Computed values

| crystal | space group | case | functional | remark | result |
|---|---|---|---|---|---|
| triclinic TaBi3O7 | #2 | - | r2SCAN shifted to the HSE06 gap | - | refractive index at long wavelengths 2.34; electronic permittivity 5.47; refractive index at 589 nm 2.43; birefringence at long wavelengths 0.025; birefringence at 589 nm 0.034; Abbe number 19 |
| tetragonal Ni5Co4Fe4 | #87 | - | r2SCAN | - | magnetic moment 1.73 μB per atom |
| orthorhombic CsSbPoO6 | #74 | - | r2SCAN shifted to the HSE06 gap | - | calculated onset above band gap 0.83 eV; onset of direct absorption at 10 per μm 2.44 eV; direct absorption at 589 nm 3.1 per μm; efficiency of an ideal solar cell 0.5 μm thick by direct absorption 12.8 % |
| rhombohedral ZrS2 | #166 | p-type transport | HSE06 with spin–orbit coupling | - | Seebeck coefficient at 300 K (doping 1e+18 per cm³) 602 μV/K; Seebeck coefficient at 300 K (doping 1e+19 per cm³) 403 μV/K; Seebeck coefficient at 300 K (doping 1e+20 per cm³) 206 μV/K; Seebeck coefficient at 300 K (doping 1e+21 per cm³) 54 μV/K |
| orthorhombic AlNi2Tb2 | #71 | - | r2SCAN | - | rms displacement at 298 K (Tb, a) 0.093 Å; rms displacement at 298 K (Tb, b) 0.085 Å; rms displacement at 298 K (Tb, c) 0.092 Å; rms displacement at 298 K (Ni, a) 0.087 Å; rms displacement at 298 K (Ni, b) 0.104 Å; rms displacement at 298 K (Ni, c) 0.103 Å |
| orthorhombic Ag3AsSe4 | #31 | - | r2SCAN and r2SCAN+rVV10 | - | electronic permittivity 10.6; ionic permittivity 2.51; refractive index 3.26; birefringence 0.151; reflectance below the gap 0.281; electronic polarisability 35.8 Å³ per formula unit |
| hexagonal CuNiBa2As2 | #187 | - | r2SCAN | - | states at the Fermi level per eV per atom of its element (Ba 5d) 0.16; states at the Fermi level per eV per atom of its element (Ni 3d) 1.15; states at the Fermi level per eV per atom of its element (Cu 3d) 0.13; states at the Fermi level per eV per atom of its element (As 4s) 0.010; states at the Fermi level per eV per atom of its element (As 4p) 0.39 |
| tetragonal MnSrGe | #129 | - | r2SCAN | - | gap slope with pressure -42.3 meV/GPa; calculated gap slope with log volume 1.94 eV; calculated least direct gap slope with log volume 1.85 eV; log moment slope with log volume 0.23; hydrostatic bulk modulus 46.0 GPa |
| monoclinic U3SrBa4O12 | #5 | - | HSE06 | - | calculated band gap 1.93 eV |
| Ag2Zn | C2/c | - | r2SCAN | - | permittivity at 633 nm (ε1) -23; permittivity at 633 nm (ε2) 6.8 |
| InP (110) (F-43m) covered by MgTe2 (110) (Pa-3) | - | - | r2SCAN+rVV10 with HSE06 band edges | - | valence offset (film less substrate) -0.00716 eV; conduction offset (film less substrate) 0.353 eV |
| orthorhombic Ga2InBa8 | #44 | - | r2SCAN | - | field gradient Vzz (In) -7.32 ×10²¹ V/m²; field gradient's asymmetry (In) 0.41; quadrupole coupling size (In) 137 MHz; highest NQR line (In) 22.5 MHz; field gradient Vzz (Ga) 3.26 ×10²¹ V/m²; field gradient's asymmetry (Ga) 0.61 |
| hexagonal Nb3S4 | #176 | - | AM05 | - | density of states within about 0.4 eV of the Fermi level 0.449 states/eV per atom |
| tetragonal CuEuSeF | #129 | - | r2SCAN | - | gap slope with pressure 38.4 meV/GPa; calculated gap slope with log volume -2.62 eV; calculated least direct gap slope with log volume -2.62 eV; log moment slope with log volume 0.02; hydrostatic bulk modulus 68.2 GPa |
| tetragonal Ni4NbTi5 | #123 | - | r2SCAN | - | permittivity at 633 nm (ε1) -2.1; permittivity at 633 nm (ε2) 17 |
| tetragonal Al2Ag2Sr | #139 | - | r2SCAN | - | electrons per atom (filled shells, Ag 4d) 9.8; band centre from the Fermi level (filled shells, Ag 4d) -5.38 eV; electrons per atom (filled shells, Al 3p) 2.7; band centre from the Fermi level (filled shells, Al 3p) -2.35 eV |
| Hg2WO4 | C2/c | at 600 K | r2SCAN+rVV10 | - | lattice thermal conductivity within one 100 nm grain (a) 1.1 W/(m K); lattice thermal conductivity within one 100 nm grain (b) 0.56 W/(m K); lattice thermal conductivity within one 100 nm grain (c) 1.2 W/(m K) |
| tetragonal Al4PbBaS8 | #89 | +3% (100) biaxial strain, out-of-plane dimension fixed | HSE06 | - | calculated band gap 3.92 eV |
| ScTi2N3 | Immm | - | PET-MAD-S 1.6 (machine-learned potential) | - | shear modulus (Hill average) 163.2 GPa; Young's modulus (Hill average) 401.3 GPa; Poisson's ratio (Hill average) 0.229; longitudinal speed of sound in a polycrystal 9.627 km/s; transverse speed of sound in a polycrystal 5.705 km/s; elastic Debye temperature 870.7 K |
| CsCeZnTe3 | Cmcm | - | r2SCAN+rVV10 shifted to the HSE06 gap | - | refractive index at long wavelengths 2.35; electronic permittivity 5.51; refractive index at 589 nm 2.49; birefringence at long wavelengths 0.134; birefringence at 589 nm 0.176; onset of direct absorption at 1 per μm 3.27 eV |
| NiP–ZnTe (001) interface | - | - | r2SCAN with HSE06 band edges | this method failed its lab check | electron barrier 1.09 eV; hole barrier 0.87 eV |
| monoclinic ordered GaAs0.4Sb0.6 | #8 | point defect V_As^× (site 2 of 2), periodic cell with 30 atoms | r2SCAN | - | mean outward shift of the defect site's first shell of neighbours -0.203 Å; largest shift of a host atom 0.811 Å |
| triclinic Ba2P2TeO9 | #2 | point defect O_i | HSE06 | further charges may be stable | transition level above valence band (0/-2) 2.68 eV; transition level below conduction band (0/-2) 2.48 eV |
| triclinic MgV4O20P4 | #1 | - | r2SCAN+U | - | energy above hull 34 meV/atom; density 3.37 g/cm³ |
| Pnma Ni2Si(001) on I-42d CuBSe2(110) | - | - | r2SCAN+rVV10 | - | shortest distance across 1.98 Å; interface dipole 0.03 eV |
| monoclinic PtPd2NiV8 | #12 | - | HSE06 | - | formation energy -0.23 eV per atom |
| cubic VCo | #221 | -0.5% axial strain in the [110] direction | PBEsol+SOC | - | density of states within about 0.2 eV of the Fermi level 1.086 states/eV per atom; largest spin moment on one atom 1.173 μB; largest orbital moment on one atom, in size 0.037 μB |
| melilite-type Be2Sm2GeO7 | - | - | r2SCAN | - | mean Bader basin volume (Sm) 15.1 Å³; mean Bader basin volume (Be) 1.4 Å³; mean Bader basin volume (Ge) 7.2 Å³; mean Bader basin volume (O) 13.8 Å³ |
| orthorhombic ordered Mg0.5Zn2.5Pd | #55 | - | r2SCAN | - | plasma frequency 7.65 eV; rms Fermi velocity 10.8 ×10⁵ m/s; resistivity times mean free path 9.39 ×10⁻¹⁶ Ω m²; lowest plasma frequency 7.47 eV; highest plasma frequency 7.77 eV; resistivity times mean free path along best axis 9.10 ×10⁻¹⁶ Ω m² |
| monoclinic Ta2K4O7 | #12 | - | r2SCAN | - | formation energy -2.55 eV per atom |
| o-HfO2 | #29 | point defect Ni_Hf | HSE06 | - | emission width at 300 K (electron capture at charge -1) 0.73 eV |
| chalcopyrite ZnSiP2 | - | point defect Si_i | r2SCAN with HSE06 band edges | - | zero phonon line (electron capture at charge +1) 1.01 eV; relaxation energy (electron capture at charge +1) 0.84 eV |